DFT-PBE gives Ce3Sb (Pm-3m, No. 221) a conventional cell volume of 108.2 Å³ and a number of atoms in the cell of 4.
DFT-PBEsol gives PtPd3Ge2Si2 (Pm, No. 6) a unit cell volume (Z = 1) of 122.1 Å³.
DFT-PBEsol predicts that MgSrGe (Pnma, No. 62) has a unit cell volume (12 atoms) of 301.7 Å³.
DFT-PBEsol gives Ga2SSe2 (Imm2, No. 44) a unit-cell volume of 235.1 Å³ and a number of atoms in the cell of 10.